MnAl2Te4 in I-42m by MACE-MPA-0 (machine-learned potential) -> volume of the unit cell (Z = 2) 452.8 Å³
W2Be2C3 in P6_3/mmc by r2SCAN meta-GGA -> volume of the unit cell 122.2 Å³, number of atoms in the cell 14
CSi2 in P3m1 by PET-OMAD-S (machine-learned potential) -> volume of the unit cell (12 atoms) 152.4 Å³
Mg3Be3NiO8 in C2/m by HSE12 -> volume of the unit cell (Z = 2) 242.3 Å³, volume per atom 8.076 Å³
Mn2NiPtSb2 in R3m by r2SCAN meta-GGA -> volume of the unit cell (hexagonal axes, 18 atoms) 333.4 Å³
Mg4TeSe3 in P-43m by r2SCAN meta-GGA -> volume of the unit cell (8 atoms) 223.5 Å³
ScPdCuNi3 in R3m by PET-OMat-S (machine-learned potential) -> volume of the unit cell (hexagonal axes) 236.0 Å³, number of atoms in the cell 18, volume per atom 13.11 Å³
Ga2AlN3 in R3 by PET-OMat-S (machine-learned potential) -> volume of the unit cell (hexagonal axes, 36 atoms) 409.3 Å³, volume per atom 11.37 Å³
Mg3FeSi2O8 in Pmc21 by r2SCAN+U -> volume of the unit cell (Z = 2) 294.6 Å³
RhSiTe in Pbca by HSEsol -> volume of the unit cell 437.0 Å³, number of formula units Z 8
Au3PdSn4 in P-3m1 by revPBE -> volume of the unit cell 190.0 Å³, number of atoms in the cell 8
Hf2AgPdCu2 in I4/mmm by WC -> volume of the unit cell 380.3 Å³, number of formula units Z 4, volume per atom 15.84 Å³